Computed values

Task: estimate the GGA-PBEsol result for IrMn7 (Fm-3m) (+1% uniaxial strain along [001]) (remark: doubtful).
Answer: spin polarization ratio near the Fermi energy 6.46 %

Q: What does GGA-PBEsol give for Heusler TiCo2Sn (Fm-3m, No. 225) (remark: doubtful)?
A: The spin polarization ratio near the Fermi energy is 38.03 %.

Q: What does r²SCAN give for orthorhombic MnFe3Pd3Ni (Pmm2, No. 25) (+1.6% equibiaxial strain in (001))?
A: The spin polarization ratio near the Fermi energy is -57.28 %, the highest spin magnetic moment among all atomic sites is 3.915 Bohr magnetons, the ΔE vs. the undeformed cell is 6.546 meV per atom and the mean in-plane normal stress in the tension-positive convention is 4.777 GPa.

Q: What does HSE give for cubic ScCo4Au (F-43m, No. 216)?
A: The spin polarization ratio near the Fermi energy is -41.78 % and the highest spin magnetic moment among all atomic sites is 1.972 Bohr magnetons.

Q: What does r²SCAN give for Fe5CoAl2 (Pbam) (on the lattice of Fe5CoGa2)?
A: The spin polarization ratio near the Fermi energy is -40.65 % and the highest spin magnetic moment among all atomic sites is 2.677 Bohr magnetons.

Task: estimate the LDA result for a Mn substitutional on Pd (Mn(Pd)) (10-fold site) in triclinic Pd5S2 (P-1, No. 2) (sublattice concentration 1/20).
Answer: spin polarization ratio near the Fermi energy 1.96 %, total magnetic moment per cell 4.082 Bohr magnetons and highest spin magnetic moment among all atomic sites 3.734 Bohr magnetons

Q: What does r²SCAN+rVV10 give for a Te substitutional on As (Te(As)) in tetragonal BaMn2PAs (I4mm, No. 107) (sublattice concentration 1/5)?
A: The spin polarization ratio near the Fermi energy is -27.94 %, the total magnetic moment per cell is 43.59 Bohr magnetons and the highest spin magnetic moment among all atomic sites is 4.028 Bohr magnetons.